DFT results

* orthorhombic CuGaZn (space group Pnma): r²SCAN mean Bader charge on copper atoms -0.28 e, mean Bader charge on zinc atoms 0.17 e, mean Bader charge on gallium atoms 0.11 e
* tetragonal Pd2PtZn5 (space group I4/mmm): r²SCAN mean Bader charge on palladium atoms -0.48 e, mean Bader charge on platinum atoms -1.08 e, mean Bader charge on zinc atoms 0.41 e
* Ba3Ca4Ag4 (space group Immm): r²SCAN mean Bader charge on barium atoms 1.06 e, mean Bader charge on calcium atoms 1.14 e, mean Bader charge on silver atoms -1.94 e
* orthorhombic AgIn3LaPd2Y2 (space group Amm2): r²SCAN mean Bader charge on lanthanum atoms 1.41 e, mean Bader charge on yttrium atoms 1.68 e, mean Bader charge on palladium atoms -1.44 e, mean Bader charge on silver atoms -0.85 e, mean Bader charge on indium atoms -0.35 e
* orthorhombic CrMnRb2S4 (space group Fddd): r²SCAN+rVV10 mean Bader charge on rubidium atoms 0.83 e, mean Bader charge on manganese atoms 1.15 e, mean Bader charge on chromium atoms 1.32 e, mean Bader charge on sulfur atoms -1.03 e
* orthorhombic C6H14Ge3N2O6 (space group P2_12_12): r²SCAN+rVV10 mean Bader charge on nitrogen atoms -1.18 e, mean Bader charge on hydrogen atoms 0.13 e, mean Bader charge on germanium atoms 2.51 e, mean Bader charge on carbon atoms 0.13 e, mean Bader charge on oxygen atoms -1.30 e
* rhombohedral F6RaRu (space group R-3m): r²SCAN mean Bader charge on radium atoms 1.82 e, mean Bader charge on ruthenium atoms 2.20 e, mean Bader charge on fluorine atoms -0.67 e
* orthorhombic Al6Cr (space group Cmcm): r²SCAN mean Bader charge on chromium atoms -2.25 e, mean Bader charge on aluminum atoms 0.38 e
* monoclinic Ba2Ge2NNi2 (space group C2/m): r²SCAN mean Bader charge on barium atoms 1.27 e, mean Bader charge on nickel atoms -0.14 e, mean Bader charge on germanium atoms -0.46 e, mean Bader charge on nitrogen atoms -1.34 e
* orthorhombic Pd4Sn4Y3 (space group Immm): r²SCAN mean Bader charge on yttrium atoms 1.69 e, mean Bader charge on palladium atoms -0.91 e, mean Bader charge on tin atoms -0.36 e
* tetragonal Ca5Li4Pt4 (space group I4/m): r²SCAN mean Bader charge on lithium atoms 0.85 e, mean Bader charge on calcium atoms 1.28 e, mean Bader charge on platinum atoms -2.43 e
* Mg4RuIrSn2 (space group P-6m2): r²SCAN mean Bader charge on magnesium atoms 1.53 e, mean Bader charge on ruthenium atoms -2.63 e, mean Bader charge on iridium atoms -2.93 e, mean Bader charge on tin atoms -0.28 e
* cubic Fr2I6LiPu (space group Fm-3m): r²SCAN+U mean Bader charge on francium atoms 0.86 e, mean Bader charge on lithium atoms 0.92 e, mean Bader charge on plutonium atoms 1.79 e, mean Bader charge on iodine atoms -0.74 e
* orthorhombic CuO4SnZn (space group Imma): r²SCAN+U mean Bader charge on copper atoms 1.21 e, mean Bader charge on zinc atoms 1.34 e, mean Bader charge on tin atoms 2.54 e, mean Bader charge on oxygen atoms -1.27 e
* triclinic C6H12N6O9Pb (space group P-1): r²SCAN+rVV10 mean Bader charge on lead atoms 1.53 e, mean Bader charge on carbon atoms 0.93 e, mean Bader charge on oxygen atoms -0.81 e, mean Bader charge on nitrogen atoms -0.56 e, mean Bader charge on hydrogen atoms 0.29 e
* orthorhombic HfRh (space group Immm): r²SCAN mean Bader charge on hafnium atoms 1.65 e, mean Bader charge on rhodium atoms -1.65 e